At the r2SCAN level, anti-ThCr2Si2-type Gd₂BiO₂ shows an E_hull of 0.0 meV/atom, a cohesive energy (E_coh) of 6.07 eV per atom, a density of states at the Fermi energy of 0.13 per eV per atom, a bare Sommerfeld coefficient of 1.50 mJ/(mol K²), a mass per unit volume of 8.85 g cm⁻³ and an E_form (SOC) of -2.866 eV per atom. At the r2SCAN level, Sr₂Cu₃InGa₄ [P4̄m2] shows an E_hull of 65 meV/atom, a cohesive energy (E_coh) of 3.25 eV per atom, a density of states at the Fermi energy of 0.40 per eV per atom, a bare Sommerfeld coefficient of 9.5 mJ/(mol K²) and a mass per unit volume of 6.34 g cm⁻³. According to r2SCAN, La₂Au₃Ga₂ [Cmcm] has an E_hull of 59 meV/atom, a cohesive energy (E_coh) of 4.19 eV per atom, a density of states at the Fermi energy of 0.59 per eV per atom, a bare Sommerfeld coefficient of 9.73 mJ/(mol K²), a mass per unit volume of 10.52 g cm⁻³ and an E_form (SOC) of -0.817 eV per atom. According to r2SCAN, SrLaPt₂ [Amm2] has an E_hull of 34 meV/atom, a cohesive energy (E_coh) of 5.35 eV per atom, a density of states at the Fermi energy of 0.54 per eV per atom, a bare Sommerfeld coefficient of 5.08 mJ/(mol K²), a mass per unit volume of 9.97 g cm⁻³ and an E_form (SOC) of -1.020 eV per atom. At the r2SCAN level, Ti₄Nb₃In [P4/mmm] shows an E_hull of 37 meV/atom, a cohesive energy (E_coh) of 5.12 eV per atom, a density of states at the Fermi energy of 1.04 per eV per atom, a bare Sommerfeld coefficient of 19.60 mJ/(mol K²) and a mass per unit volume of 6.80 g cm⁻³. At the r2SCAN level, NiRh₄CuIn₂ [P4/mmm] shows an E_hull of 58 meV/atom, a cohesive energy (E_coh) of 4.60 eV per atom, a density of states at the Fermi energy of 0.47 per eV per atom, a bare Sommerfeld coefficient of 8.88 mJ/(mol K²) and a mass per unit volume of 10.86 g cm⁻³. At the r2SCAN level, Ti₃MnNi₂Al₃ [P6̄2m] shows an E_hull of 129 meV/atom, a cohesive energy (E_coh) of 4.54 eV per atom, a density of states at the Fermi energy of 0.68 per eV per atom, a bare Sommerfeld coefficient of 14.49 mJ/(mol K²) and a mass per unit volume of 5.24 g cm⁻³. According to r2SCAN, LaTiTeO6 [P-31c] has an E_hull of 113 meV/atom, a cohesive energy (E_coh) of 5.65 eV per atom, a density of states at the Fermi energy of 0.18 per eV per atom, a bare Sommerfeld coefficient of 3.87 mJ/(mol K²), a mass per unit volume of 5.44 g cm⁻³ and an E_form (SOC) of -2.540 eV per atom. At the r2SCAN level, Mn₂Fe [Cm] shows an E_hull of 51 meV/atom, a cohesive energy (E_coh) of 3.66 eV per atom, a density of states at the Fermi energy of 0.55 per eV per atom, a bare Sommerfeld coefficient of 3.87 mJ/(mol K²) and a mass per unit volume of 7.08 g cm⁻³. At the r2SCAN level, Ba₆ZnGa₂ [Immm] shows an E_hull of 59 meV/atom, a cohesive energy (E_coh) of 2.37 eV per atom, a density of states at the Fermi energy of 0.89 per eV per atom, a bare Sommerfeld coefficient of 18.81 mJ/(mol K²) and a mass per unit volume of 4.31 g cm⁻³. At the r2SCAN level, Ti₄CuC₂S [P6̄m2] shows an E_hull of 91 meV/atom, a cohesive energy (E_coh) of 6.03 eV per atom, a density of states at the Fermi energy of 0.46 per eV per atom, a bare Sommerfeld coefficient of 8.64 mJ/(mol K²) and a mass per unit volume of 5.08 g cm⁻³. At the r2SCAN level, Zr₂TaC₃ [Pnma] shows an E_hull of 21 meV/atom, a cohesive energy (E_coh) of 7.95 eV per atom, a density of states at the Fermi energy of 0.23 per eV per atom, a bare Sommerfeld coefficient of 3.24 mJ/(mol K²), a mass per unit volume of 8.97 g cm⁻³ and an E_form (SOC) of -0.916 eV per atom.